Calculated properties

Crystal; Space group; Method; Remark; Result
Pd₃Ni₃Ag₂AuIn₆; R3, #146; HSE06; -; "near-Fermi-level density of states (DOS, window half-width ≈ 0.4 eV) 0.376 states/eV per atom; mixing energy relative to PdNiAuIn₂ and PdNiAgIn₂ in the P3m1 structure 1.180 meV/atom"
Pb₂Cu(PO₄)₂; C2/m, #12; r2SCAN; -; magnetization M 0.00 μB per atom
LiPdF5; C2/c; r2SCAN+SOC; -; "valence-band spin-splitting energy 0.00 meV; k-linear spin-splitting coefficient of the valence band 0.00 eV Å; spin-orbit-induced spin splitting in the conduction band 0.00 meV; conduction-band spin-splitting coefficient α 0.00 eV Å"
TlNp₂F₈; C2/m, #12; r2SCAN; -; "Np–F nearest-neighbor distance 2.32 Å; Tl–F nearest-neighbor distance 2.90 Å"
V₂MoSiO₆; P1, #1; HSE06; -; calculated lowest direct bandgap 1.93 eV
PdSi(101) [Pnma] contact to GaAs(110) [F4̄3m]; -; r2SCAN+rVV10 with HSE06 band edges; this method failed a lab check: a barrier's change between two metals on one substrate; "n-SBH 0.91 eV; p-SBH 0.40 eV"
Fr₂LiGdI₆; Fm3̄m, #225; r2SCAN+rVV10; -; "Gd 5d PDOS per atom integrated over occupied states 1.9; Gd 4f PDOS per atom integrated over occupied states 7.1; occupied Gd 4f band centre relative to the VBM -4.54 eV; I 5p PDOS per atom integrated over occupied states 5.5; occupied I 5p band centre relative to the VBM -1.28 eV"
RbBe₂MnCl₈; P1̄, #2; r2SCAN+U+rVV10; -; magnetization M 0.33 μB per atom